Task: estimate the r2SCAN result for ordered Zr2.5Ti0.5Zn2 (P4/mmm).
Answer: ω_p 2.24 eV, √⟨v_F²⟩ 2.48 ×10⁵ m/s, figure of merit ρ_0λ 26.3 ×10⁻¹⁶ Ω m², ω_p,min 1.83 eV, highest plasma frequency ω_p in any direction 2.42 eV and resistivity × MFP along the best axis 22.7 ×10⁻¹⁶ Ω m²

Task: estimate the GW (G0W0 from HSE06) result for lanthanum molybdenum oxide (LaMoO4) (C2/c).
Answer: theoretical smallest direct gap 1.89 eV, theoretical energy gap including spin-orbit interaction 1.87 eV, spectral weight of the quasiparticle peak at the VBM 0.79 and spectral weight of the quasiparticle peak at the CBM 0.80